Calculated properties

chalcopyrite ZnSiP2 (+1.6% biaxial strain in the (001) plane) was studied in HSE06 hybrid DFT, where its cell length a equals 5.489 Å, its unit cell dimension c equals 10.31 Å, its ρ equals 3.324 g cm⁻³, its nearest-neighbor distance averaged over all atoms equals 2.297 Å, its shortest P–neighbor distance in the first coordination shell equals 2.262 Å and its longest center-to-vertex distance in the P coordination polyhedron equals 2.400 Å. In the lab, unstrained ZnSiP2 (I-42d) shows a density of 3.35 g/cm³ (298 K, pycnometry). In the lab, unstrained ZnSiP2 (chalcopyrite, I-42d) shows a = 5.398 Å (X-ray diffraction).
Within r2SCAN+U+rVV10, TlCrBr4 (thallium chromium bromide) in C2/c, no. 15 is found to have a zz component of the Tl electric-field-gradient tensor in its principal axis system of -9.52 ×10²¹ V/m², a η_Q(Tl) of 0.12, a zz component of the Cr electric-field-gradient tensor in its principal axis system of 1.11 ×10²¹ V/m², a η_Q(Cr) of 0.25, a Cr quadrupolar coupling magnitude of 4.03 MHz and a highest ν_NQR(Cr) of 2.04 MHz.
Within r2SCAN+rVV10, Ba5Bi3F in I4/mcm is found to have an axial strain ε_a (%) at a volume strain of 1% of 0.31 and a Δc/c (%) per 1% ΔV/V of 0.38.
Co on Pb's site in β-PbO in Pbcm was studied in r2SCAN+rVV10 with HSE06 band edges, where its emission FWHM at 300 K for hole capture in charge state 0 equals 0.61 eV.
cubic CoGa(110) on a cubic La2O3(110) substrate was studied in r2SCAN+rVV10, where its shortest nearest-neighbour distance across the interface equals 1.93 Å and its interface dipole (ID) equals 2.42 eV.
Within r2SCAN with HSE06 band edges, a N_{O} center in Bi3Ga5O12 (bismuth gallium oxide) in Ia-3d, no. 230 is found to have a ZPL position for electron capture by a center of charge 0 of 3.34 eV, a Franck-Condon shift d_FC for capture of an electron by a center of charge 0 of 0.81 eV, a mean energy of the phonons coupled to electron capture by a center of charge 0 of 50 meV, a S (Huang–Rhys, lower bound) for e⁻ capture at q = 0 of 16.2, a classical ΔE_b for nonradiative electron capture at charge 0 of 1.96 eV and an emission peak energy for radiative electron capture in charge state 0 of 2.52 eV.
Within r2SCAN meta-GGA, Sr2InTeO6 in P2_1/c, no. 14 is found to have a plasma energy ħω_p of 2.72 eV, a Fermi velocity v_F (rms) of 5.27 ×10⁵ m/s, a figure of merit ρ_0λ of 36.5 ×10⁻¹⁶ Ω m², a minimum unscreened plasma frequency of 2.56 eV, a ħω_p (max) of 2.90 eV and a ρλ along the most favorable axis of 31.7 ×10⁻¹⁶ Ω m².
Ni2SiO4 olivine was studied in r2SCAN+U, where its E_hull equals 0.0 meV atom⁻¹ and its ρ equals 4.89 g cm⁻³. Experiment gives Ni2SiO4 (Pnma) a density of 4.917 g/cm³ (olivine, 298 K, X-ray diffraction).
Ba2Cu2US5 (barium copper uranium sulfide) in C2/m, no. 12 was studied in r2SCAN and HSE06, where its clamped-ion dielectric permittivity ε(∞) equals 6.05, its refractive index equals 2.46, its Δn equals 0.220, its reflectance R (hν < E_g) equals 0.178 and its electronic polarizability equals 35.1 Å³ per formula unit.
Na2BeBr4 (sodium beryllium bromide) in Pnma, no. 62 was studied in r2SCAN+rVV10 shifted to the HSE06 gap, where its direct optical absorption onset E_onset at 1 μm⁻¹ equals 6.03 eV, its calculated absorption onset energy minus bandgap equals 0.11 eV, its direct optical absorption onset E_onset at 10 μm⁻¹ equals 6.75 eV, its α at 589 nm (direct transitions only) equals 0.00 per μm and its ideal solar conversion efficiency of a 0.5 micron thick PV cell without phonon-assisted absorption equals 0.0 %.
Within r2SCAN meta-GGA, beta-ZnB4O7 is found to have a centroid of the Zn-projected phonon DOS of 188 1/cm, a centroid of the B-projected phonon DOS of 842 1/cm and a centroid of the O-projected phonon DOS of 617 1/cm.
NaTiF4 in Pbcn (at 300 K) was studied in r2SCAN+U, where its size of cubic forces relative to harmonic forces in per cent for classical thermal motion equals 22, its percent 4-phonon contribution to τ⁻¹ of heat-carrying phonons equals 13 and its 100 × κ_C/(κ_P + κ_C) equals 24.